Simulation summary

With r²SCAN+rVV10, we obtain for Ca2SnI6 in R-3 a total spin moment of 0.00 μB per formula unit.
Calculations on PaCl4 in I4_1/amd with PBEsol+SOC (remark: doubtful) yield a total spin moment of 0.49 μB/formula unit.
With r2SCAN, we obtain for NaMg2B2 in P6_3/mmc a total spin moment per formula unit of 0.00 μB.
With r²SCAN+U+rVV10, we obtain for V(AsO4)F in Pnma a magnetic moment per formula unit of 1.00 μB.